{"compound": "B2 CdSc", "space_group": "Pm-3m, cubic", "method": "DFT (r2SCAN)", "unit cell volume (2 atoms) [Å³]": 43.68}
{"compound": "Ca2RhSnO6", "space_group": "P21/c", "method": "DFT (r2SCAN)", "unit cell volume [Å³]": 237.2, "number of atoms in the cell": 20}
{"compound": "BaYAs", "space_group": "I4/mmm", "method": "DFT (PBEsol)", "unit cell volume [Å³]": 328.1, "number of formula units Z": 4, "volume per atom [Å³]": 27.34}
{"compound": "epsilon-SnCu3", "space_group": "Cmcm, orthorhombic", "method": "RPBE", "unit cell volume (Z = 20) [Å³]": 1209, "volume per atom [Å³]": 15.11}
{"compound": "Al4TiNi2Co", "space_group": "Pmmm, orthorhombic", "method": "DFT (PBEsol)", "unit cell volume [Å³]": 102.1, "number of formula units Z": 1}
{"compound": "MoPoO8S", "space_group": "P3m1, trigonal", "method": "DFT (r2SCAN)", "unit cell volume (11 atoms) [Å³]": 150.8, "volume per atom [Å³]": 13.71}
{"compound": "NbLaSe4", "space_group": "C2/c, monoclinic", "method": "DFT (PBEsol)", "unit cell volume (24 atoms) [Å³]": 617.1}
{"compound": "Ni2B", "space_group": "I4/mcm", "method": "MACE-MPA-0 (machine-learned potential)", "unit cell volume (Z = 4) [Å³]": 105.9, "volume per atom [Å³]": 8.824}
{"compound": "TiS2", "space_group": "C2/m, monoclinic", "method": "r²SCAN+D3(BJ)", "unit cell volume (Z = 8) [Å³]": 520.5}
{"compound": "SrCaCuSb", "space_group": "I-4m2", "method": "DFT-LDA", "unit cell volume [Å³]": 205.0, "number of formula units Z": 2, "volume per atom [Å³]": 25.63}
{"compound": "NiIrCo3", "space_group": "Cm, monoclinic", "method": "DFT (PBEsol)", "unit cell volume [Å³]": 111.8, "number of atoms in the cell": 10}
{"compound": "Zn3MgO4", "space_group": "I-42m, tetragonal", "method": "PET-OMat-S+D3(BJ) (machine-learned potential)", "unit cell volume [Å³]": 193.1, "number of formula units Z": 2, "volume per atom [Å³]": 12.07}